Calculated properties

When the Mg-Ru-Ga compound MgRu₂Ga₂ (space group P4/mbm) is calculated with r²SCAN, the distance to the convex hull is 57 meV per atom, the cohesive energy is 4.26 eV/atom, the total DOS at the Fermi energy is 0.17 per eV per atom, the band value of the electronic specific heat coefficient is 2.05 mJ/(mol K²) and the ρ_calc is 8.10 g/cm3.

We ran r²SCAN on the Ag-Au-Sn compound AgAuSn₃ (space group C2/c) and found that its distance to the convex hull is 80 meV per atom, its cohesive energy is 3.19 eV/atom, its total DOS at the Fermi energy is 0.33 per eV per atom, its band value of the electronic specific heat coefficient is 3.85 mJ/(mol K²), its ρ_calc is 9.29 g/cm3 and its formation energy with SOC is 0.018 eV/atom.